First-principles data

We ran r²SCAN+rVV10 with HSE06 band edges on the cubic TiC(100)/orthorhombic GeSe(100) contact (remark: this method failed a lab check: a barrier's change between two metals on one substrate) and found that its Schottky barrier to the conduction band is 0.82 eV and its Schottky barrier to the valence band is 0.51 eV.
When P63/mmc PdTe(10-10) on P21/c La2SiO5(010) is calculated with r²SCAN+rVV10 with HSE06 band edges (remark: this method failed a lab check: a barrier's change between two metals on one substrate), the Schottky barrier to the conduction band is 3.64 eV and the Schottky barrier to the valence band is 2.60 eV.
When the TiSi₂(010) (Cmcm)/trigonal Ge₂As₂Te₅(0001) contact is calculated with r²SCAN+rVV10 with HSE06 band edges (remark: this method failed a lab check: a barrier's change between two metals on one substrate), the Schottky barrier to the conduction band is -0.0418 eV and the Schottky barrier to the valence band is 0.493 eV.
When the ErGa₂/Ge(001) metal-semiconductor junction is calculated with r²SCAN with HSE06 band edges (remark: this method failed its lab check; 4f levels left out), the Schottky barrier to the conduction band is 0.34 eV and the Schottky barrier to the valence band is 0.31 eV.
When an Ir(001)/SrO(001) stack is calculated with r²SCAN+rVV10 with HSE06 band edges, the Schottky barrier to the conduction band is 2.60 eV.
We ran r²SCAN with HSE06 band edges on LaIr5 on AlGaN2(10-10) (remark: this method failed its lab check) and found that its Schottky barrier to the conduction band is 2.19 eV and its Schottky barrier to the valence band is 2.00 eV.
When the Y/Si(111) metal-semiconductor junction is calculated with r²SCAN with HSE06 band edges, the Schottky barrier to the conduction band is 0.0934 eV and the Schottky barrier to the valence band is 1.03 eV. Experiment gives Y on Si a Schottky barrier for electrons of 0.39 eV (n-type Si, contact is silicide formed by reaction of the metal) and a Schottky barrier for holes of 0.7 eV (p-type).
When the NbC/AlGaAs₂(001) metal-semiconductor junction is calculated with r²SCAN with HSE06 band edges (remark: this method failed a lab check: a barrier's change between two contacts on one III–V crystal; this method failed a lab check: a barrier's change between two nitrides or other such compounds on Si or Ge), the Schottky barrier to the conduction band is 0.68 eV and the Schottky barrier to the valence band is 1.06 eV.
When the cubic LaPd₃(110)/hexagonal Ba₄Ta₂O₉(101̄0) contact, fit 2 is calculated with r²SCAN+rVV10 with HSE06 band edges (remark: this method failed a lab check: a barrier's change between two metals on one substrate), the Schottky barrier to the conduction band is 2.05 eV and the Schottky barrier to the valence band is 3.55 eV.
When the PtGe/AlN(0001̄) metal-semiconductor junction is calculated with r²SCAN with HSE06 band edges (remark: this method failed its lab check), the Schottky barrier to the conduction band is 2.56 eV and the Schottky barrier to the valence band is 3.05 eV.
We ran r²SCAN with HSE06 band edges on ScSi on ZnS(110) (remark: this method failed a lab check: a barrier's change between two contacts on one III–V crystal; this method failed a lab check: a barrier's change between two nitrides or other such compounds on Si or Ge) and found that its Schottky barrier to the conduction band is 0.788 eV and its Schottky barrier to the valence band is 2.57 eV.
We ran r²SCAN+rVV10 with HSE06 band edges on the orthorhombic IrSi(011)/tetragonal SnO₂(101) contact (remark: this method failed a lab check: a barrier's change between two metals on one substrate) and found that its Schottky barrier to the conduction band is -0.0529 eV and its Schottky barrier to the valence band is 2.91 eV.
When single-layer MoTe₂/Pb(100) is calculated with r²SCAN+rVV10 with HSE06 band edges (remark: this method failed a lab check: a barrier's change between two contacts, against spectra), the Schottky barrier to the conduction band is 0.453 eV and the Schottky barrier to the valence band is 0.922 eV.
When the tetragonal TaRu(110)/orthorhombic AlO₂H(100) contact is calculated with r²SCAN+rVV10 with HSE06 band edges (remark: this method failed a lab check: a barrier's change between two metals on one substrate), the Schottky barrier to the conduction band is 2.80 eV and the Schottky barrier to the valence band is 5.05 eV.
When the cubic TiN(100)/cubic AlSb(110) contact is calculated with r²SCAN+rVV10 with HSE06 band edges (remark: this method failed a lab check: a barrier's change between two metals on one substrate), the Schottky barrier to the conduction band is 1.02 eV and the Schottky barrier to the valence band is 0.538 eV.
When the Ag₃In/6H-SiC(0001) metal-semiconductor junction is calculated with r²SCAN with HSE06 band edges (remark: this method failed its lab check), the Schottky barrier to the conduction band is 1.13 eV and the Schottky barrier to the valence band is 1.78 eV.
We ran r²SCAN+rVV10 with HSE06 band edges on P63/mmc Cr2AlC(0001) on I-42m Cu2ZnGeSe4(103) (remark: this method failed a lab check: a barrier's change between two metals on one substrate) and found that its Schottky barrier to the conduction band is 0.25 eV and its Schottky barrier to the valence band is 0.55 eV.
We ran r²SCAN+rVV10 with HSE06 band edges on Pt(111) on TiO2-ended BaTiO3(001) (cubic perovskite structure) and found that its Schottky barrier to the conduction band is 0.621 eV.
We ran r²SCAN+rVV10 with HSE06 band edges on single-layer ZrS₂/NiTe₂ (remark: this method failed a lab check: a barrier's change between two contacts, against spectra) and found that its Schottky barrier to the conduction band is 0.296 eV and its Schottky barrier to the valence band is 1.69 eV.
When the hexagonal Pt₂B(0001)/tetragonal CuGaS₂(101) contact is calculated with r²SCAN+rVV10 with HSE06 band edges (remark: this method failed a lab check: a barrier's change between two metals on one substrate), the Schottky barrier to the conduction band is 1.29 eV and the Schottky barrier to the valence band is 0.90 eV.
We ran r²SCAN+rVV10 with HSE06 band edges on a K(110)/Li₂O(110) stack and found that its Schottky barrier to the conduction band is 2.57 eV.
When the hexagonal Zn(0001)/trigonal BaMg₂Sb₂(0001) contact is calculated with r²SCAN+rVV10 with HSE06 band edges (remark: this method failed a lab check: a barrier's change between two metals on one substrate), the Schottky barrier to the conduction band is 0.756 eV and the Schottky barrier to the valence band is 0.410 eV.
We ran r²SCAN with HSE06 band edges on HfGe2 on CdTe(110) (remark: this method failed a lab check: a barrier's change between two contacts on one III–V crystal; this method failed a lab check: a barrier's change between two nitrides or other such compounds on Si or Ge) and found that its Schottky barrier to the conduction band is 0.297 eV and its Schottky barrier to the valence band is 0.946 eV.
We ran r²SCAN+rVV10 with HSE06 band edges on the hexagonal Ti₅Si₃(101̄0)/triclinic HfZrO₄(001) [baddeleyite (001)] contact (remark: this method failed a lab check: a barrier's change between two metals on one substrate) and found that its Schottky barrier to the conduction band is 0.80 eV and its Schottky barrier to the valence band is 4.57 eV.